Calculated properties

| formula | symmetry | system | theory | remark | result | experiment |
|---|---|---|---|---|---|---|
| pyrargyrite (silver orthothioantimonite) | - | holes in the valence band | HSE06 with spin–orbit coupling | - | thermoelectric power at 300 K and a carrier density of 1e+18 cm⁻³ 408 μV K⁻¹; thermoelectric power at 300 K and a carrier density of 1e+19 cm⁻³ 216 μV K⁻¹; thermoelectric power at 300 K and a carrier density of 1e+20 cm⁻³ 71 μV K⁻¹ | - |
| triclinic C6H3B3F9K3 | P-1 | - | r2SCAN+rVV10 | - | potassium 3p occupation number per atom 6.0; band center ε_3p − E_VBM of occupied K states -11.54 eV; boron 2p occupation number per atom 1.0; band center ε_2p − E_VBM of occupied B states -5.59 eV; carbon 2p occupation number per atom 2.9; band center ε_2p − E_VBM of occupied C states -3.20 eV | - |
| Sc3In3GaN7 | R3m | - | PBEsol | - | minimum optical phonon frequency ω_min at the Γ point (imaginary modes negative) 65.60 cm-1 | - |
| NaIn2GaF6 | Fm-3m | - | r2SCAN | - | energy above the convex hull 35 meV/atom; crystal binding energy relative to isolated atoms 3.90 eV atom⁻¹; density 4.90 g/cc | - |
| Ta3Nb3Sn2 | R32 | (10-14) surface | r2SCAN | - | WF 3.96 eV | - |
| cubic TiRhPdIn | F-43m | - | r2SCAN | - | Rh–In nearest-neighbor distance 2.75 Å; Ti–Pd nearest-neighbor distance 2.75 Å; Ti–Rh nearest-neighbor distance 2.75 Å | - |
| rhombohedral PbSnF6 | R-3 | - | r2SCAN | - | Sn–F nearest-neighbor distance 1.98 Å; Pb–F nearest-neighbor distance 2.46 Å | - |
| La3Pd2NiSn3 | P-62m | (10-10) surface, 19.7 Å film | HSE12s | - | D(E) averaged from about 0.2 eV below to about 0.2 eV above EF 0.360 states/eV per atom | - |
| tetragonal Rb2MoIBr5 | I4mm | - | r2SCAN+U+rVV10 | - | electron mass m* in the basal (ab) plane 0.92 mₑ | - |
| hexagonal trilithium phosphide | P6_3/mmc | holes in the valence band | HSE06 with spin–orbit coupling | - | thermoelectric power at 600 K and a carrier density of 1e+18 cm⁻³ 654 μV K⁻¹; thermoelectric power at 600 K and a carrier density of 1e+19 cm⁻³ 456 μV K⁻¹; thermoelectric power at 600 K and a carrier density of 1e+20 cm⁻³ 262 μV K⁻¹; thermoelectric power at 600 K and a carrier density of 1e+21 cm⁻³ 92 μV K⁻¹ | - |
| orthorhombic LiTlPdO4 | Imma | - | r2SCAN | - | electron effective mass me* along the c direction 0.59 mₑ; effective electron mass in the b direction 0.75 mₑ; effective electron mass in the a direction 0.90 mₑ | - |
| monoclinic La2SnTe4 | C2/m | - | r2SCAN+rVV10 | - | Sn–Te nearest-neighbor distance 3.15 Å; La–Te nearest-neighbor distance 3.16 Å | - |
| CdZnCl4 | C2/m | - | r2SCAN+rVV10 | - | calculated smallest direct band-gap energy Eg,dir 4.51 eV | - |
| TiCu3 | Fm-3m | - | EAM (force field) | - | average volume per atom 13.7 Å³/atom | - |
| Cd2TeS | R3m | - | r2SCAN+rVV10 | - | energy spacing of the two uppermost valence bands 0.00 eV | - |
| monoclinic Cs2Rb3InBr6 | C2/m | - | r2SCAN+rVV10 shifted to the HSE06 gap | - | n∞ 1.72; electronic contribution to the dielectric constant 2.95; real part of the complex refractive index at 589 nm 1.76; Δn(λ → ∞) 0.008; birefringence value (Δn) at λ = 589 nm 0.008; constringence 23 | - |
| orthorhombic ordered PbZr0.4Ti0.6O3 | Pmm2 | - | r2SCAN | - | density 7.76 g/cc; energy relative to the most stable decomposition products 27 meV/atom; crystal binding energy relative to isolated atoms 5.88 eV atom⁻¹ | - |
| indium hafnium tin oxide glass (Hf/(In+Hf+Sn) = 0.3, Sn/(In+Hf+Sn) = 0.08) | - | - | r2SCAN+rVV10 | a learned potential made the glass | vibrational specific heat (harmonic, T = 100 K) 0.146 kJ/(kg K); vibrational specific heat (harmonic, T = 150 K) 0.212 kJ/(kg K); vibrational specific heat (harmonic, T = 200 K) 0.263 kJ/(kg K); vibrational specific heat (harmonic, T = 250 K) 0.300 kJ/(kg K); vibrational specific heat (harmonic, T = 300 K) 0.326 kJ/(kg K); vibrational specific heat (harmonic, T = 400 K) 0.359 kJ/(kg K) | - |
| rhombohedral Mg3VBr8 | R-3m | - | r2SCAN+U+rVV10 shifted to the HSE06 gap | - | energy at which direct absorption first reaches 1 per micrometre 5.46 eV; calculated absorption onset relative to the band gap 1.21 eV; energy at which direct absorption first reaches 10 per micrometre 6.15 eV; optical absorption coefficient for vertical transitions at a wavelength of 589 nm 0.00 per μm; theoretical maximum power conversion efficiency of a 0.5 μm thick solar cell from direct absorption 0.0 % | - |
| AcPuN2I | P21/m | - | r2SCAN+rVV10 | - | Pu–N nearest-neighbor distance 2.14 Å; Ac–N nearest-neighbor distance 2.45 Å; Pu–I nearest-neighbor distance 3.43 Å | - |
| B2 TiCo | Pm-3m | - | revTPSS | - | D(E) averaged from about 0.4 eV below to about 0.4 eV above EF 0.846 states/eV per atom; spin polarisation in the vicinity of the Fermi level 47.33 %; maximum atom-resolved spin moment 1.019 Bohr magnetons | - |
| GaSi2C4P | I-42m | - | r2SCAN | - | average volume per atom 10.5 Å³/atom | - |
| monoclinic Ta5V5Ga6 | Pm | - | r2SCAN | - | partial DOS of Ta 5d states at EF per eV and Ta atom 0.70; partial DOS of V 3d states at EF per eV and V atom 1.26; partial DOS of Ga 4s states at EF per eV and Ga atom 0.019; partial DOS of Ga 4p states at EF per eV and Ga atom 0.12 | - |
| trigonal SrBi2O6 | P-31m | - | PBE0 | - | calculated bandgap 3.65 eV | optical gap = 1.93 eV (diffuse reflectance) |